{"formula": "rhombohedral Ti2InN", "sg": "#160", "xc": "rSCAN", "cell volume (hexagonal axes, 12 atoms) [Å³]": 171.8}
{"formula": "hexagonal CaNi4Ga6", "sg": "#187", "xc": "HISS", "unit cell volume [Å³]": 159.9, "number of atoms in the cell": 11, "volume per atom [Å³]": 14.53}
{"formula": "trigonal AuNiPdGe", "sg": "#156", "xc": "PET-OMat-S (machine-learned potential)", "conventional cell volume [Å³]": 61.72, "number of atoms in the cell": 4}
{"formula": "tetragonal TaFe2Rh", "sg": "#139", "xc": "DFT-r2SCAN", "conventional cell volume (8 atoms) [Å³]": 111.4}
{"formula": "tetragonal MgZn4S5", "sg": "#119", "xc": "DFT-PBEsol", "unit cell volume (20 atoms) [Å³]": 396.9}
{"formula": "Nb2Cr2CN", "sg": "P4mm", "xc": "SevenNet-l3i5 (machine-learned potential)", "volume of the unit cell [Å³]": 69.71, "number of formula units Z": 1}
{"formula": "hexagonal Zr6FeSn2", "sg": "#189", "xc": "DFT-PBEsol", "conventional cell volume (9 atoms) [Å³]": 185.8}
{"formula": "tetragonal MgIr2Ga", "sg": "#123", "xc": "DFT-r2SCAN", "cell volume V (4 atoms) [Å³]": 56.18}
{"formula": "triclinic Mg3ZnCd2S4Se2", "sg": "#1", "xc": "PET-OMAD-S (machine-learned potential)", "conventional cell volume (12 atoms) [Å³]": 284.4, "volume per atom [Å³]": 23.70}
{"formula": "hcp tantalum", "sg": "#194", "xc": "PET-OMAD-S (machine-learned potential)", "volume of the conventional unit cell (2 atoms) [Å³]": 36.29}
{"formula": "triclinic SrMnNpO5", "sg": "#2", "xc": "r2SCAN+U", "cell volume (Z = 2) [Å³]": 242.7}
{"formula": "Ti2FeNi9", "sg": "P4/mmm", "xc": "EAM (force field)", "volume of the unit cell (12 atoms) [Å³]": 141.7}